First-principles data

According to diffusion Monte Carlo on cohesion (with LDA's fixed nodes, against r2SCAN), tetragonal I1 K1 O4 (space group No. 88) has a diffusion Monte Carlo correction to the cohesive energy of -0.11 eV/atom.